compound & symmetry & theory & remark & relative total energy (Fm-3m phase taken as zero) [meV per atom] \\
\hline
orthorhombic AlZnY$_2$ & Imm2 & SCAN & doubtful: it includes the strain energy of another functional's geometry & 59.68 \\